crystal, space group, method, result
SrNaTeI, R3m, DFT-PBEsol, cell volume (hexagonal axes) 428.7 Å³; number of atoms in the cell 12
AlCoFe6, P4/mmm, DFT-r2SCAN, cell volume (Z = 1) 94.80 Å³
EuTaCrB6, Imm2, DFT-r2SCAN, cell volume 185.4 Å³; number of atoms in the cell 18; volume per atom 10.30 Å³
TiInAuCu2Se4, P-42m, PET-OMat-S (machine-learned potential), cell volume (9 atoms) 231.2 Å³; volume per atom 25.68 Å³
AlCo5Si4, P4/mmm, DFT-r2SCAN, cell volume 106.6 Å³; number of formula units Z 1; volume per atom 10.66 Å³
Hf5TaW2C8, P2/m, MACE-MPA-0 (machine-learned potential), cell volume (16 atoms) 187.3 Å³
MnCo3La4O12, P-1, DFT-r2SCAN, cell volume 230.6 Å³; number of atoms in the cell 20
WRuCN, P3m1, DFT-PBEsol, cell volume (Z = 2) 79.83 Å³
CdPtF6, R-3, PET-OMAD-S (machine-learned potential), cell volume (hexagonal axes) 335.3 Å³; number of atoms in the cell 24; volume per atom 13.97 Å³
Sn4Co3Au, C2/m, DFT-PBE, cell volume 302.8 Å³; number of atoms in the cell 16
α-SnO, P4/nmm, PBE+D3(BJ), cell volume 69.94 Å³; number of formula units Z 2
Ir2EuSi2, I4/mmm, LAK, cell volume 173.2 Å³; number of formula units Z 2; volume per atom 17.32 Å³
HfTaIr6, P4/mmm, DFT-r2SCAN, cell volume (Z = 1) 120.5 Å³
SnZnCu2S4, C2, DFT-r2SCAN, cell volume (16 atoms) 317.0 Å³
Sc3AlO6, R3, DFT-PBE, cell volume (hexagonal axes) 331.2 Å³; number of atoms in the cell 30
Zn2Au5Ag5, C2/m, DFT-r2SCAN, cell volume (Z = 2) 404.6 Å³
AcMg2Bi2, P-3m1, r2SCAN+rVV10, cell volume 160.1 Å³; number of atoms in the cell 5
BeLaN2, Immm, DFT-r2SCAN, cell volume (16 atoms) 210.9 Å³; volume per atom 13.18 Å³
GaAuSe2, R3m, MACE-MPA-0 (machine-learned potential), "cell volume (hexagonal axes, Z = 3) 329.1 Å³"
AuAgSn8, C222, PET-OMat-S (machine-learned potential), cell volume 530.0 Å³; number of atoms in the cell 20
MnWTi, Cmcm, DFT-r2SCAN, cell volume 168.4 Å³; number of formula units Z 4
Ca4NSbTe, Cmcm, PET-OMat-S (machine-learned potential), cell volume (28 atoms) 740.2 Å³
GaO, Immm, r2SCAN+D3(BJ)-ATM, cell volume 106.2 Å³; number of formula units Z 4; volume per atom 13.28 Å³
Nb2TaCN2, Immm, DFT-PBEsol, cell volume (Z = 2) 128.2 Å³; volume per atom 10.69 Å³